Computed values

Compound; Space group; Functional; Result
Zr6PtAs2; P-62m; r2SCAN meta-GGA; unit cell volume (9 atoms) 181.9 Å³
trigonal MgGa5N6; #157; r2SCAN meta-GGA; "cell volume 139.6 Å³; number of atoms in the cell 12"
Co6Zn2CdSi3; Cmmm; SevenNet-0 (machine-learned potential); unit cell volume (24 atoms) 288.9 Å³
Ta2O5; Pmmn; DFT (PBE); volume of the conventional unit cell (14 atoms) 198.4 Å³